At the Ziman's formula (on r2SCAN's electron-phonon coupling, with PBEsol's spin-orbit correction) level, In4As3Te (I-42m) shows a r2SCAN phonon-limited temperature coefficient of resistivity α at room temperature with any correction for spin-orbit coupling of 0.345 % per K.
At the Ziman's formula (on r2SCAN's electron-phonon coupling, with PBEsol's spin-orbit correction) level, ZrAuGa (P-6m2) shows a r2SCAN phonon-limited temperature coefficient of resistivity α at room temperature with any correction for spin-orbit coupling of 0.352 % per K.